DFT results

formula  space group  functional  result
CsUF6  R-3  LDA+U  net magnetic moment 0.1 μB per atom
ordered Mg0.75Zn0.25Ga  C2/m, #12  r2SCAN  interband ε2 (3 eV) 11; interband ε2 (5 eV) 2.4